Simulation summary

* F3Y in P31c: r²SCAN0 unit cell volume (Z = 12) 541.9 Å³
* Bi2GeHf6 in P-62m: r2SCAN volume of the unit cell 196.1 Å³, number of formula units Z 1